## Sb4Te3 (R-3m), -3% uniaxial strain along [11-20]
hybrid DFT (HSE06) results
strain energy: 5.389 meV per atom
uniaxial stress (tension positive): -1.722 GPa

## monoclinic Al7Ag (P2/m, #10)
DFT (PBEsol) results
bulk modulus K: 88 GPa

## rhombohedral AuRh3Y2 (R-3m, #166)
DFT (r2SCAN) results
volume per atom: 18 Å³/atom

## trigonal AlGaIn2Se4 (P3m1, #156)
DFT (r2SCAN) results
E_f: -0.7 eV per atom

## MgZr2O5 (Cmcm)
DFT (r2SCAN) results
Zr quadrupolar coupling constant CQ (absolute value): 17.8 MHz
Zr NQR frequency ν_NQR (highest line): 4.99 MHz

## La3CoSn (Pm-3m), +1.6% biaxial strain in the (111) plane
DFT (r2SCAN) results
remark: without LO-TO splitting
highest optical phonon frequency at Γ: 119 cm^-1

## rhombohedral NbTlBa2O6 (R-3, #148)
DFT (LDA) results
E_f: -2.9 eV per atom

## orthorhombic InLa (Pmma, #51)
DFT (r2SCAN) results
optical dielectric constant (real part, 633 nm): -3.0
ε2 at 633 nm: 24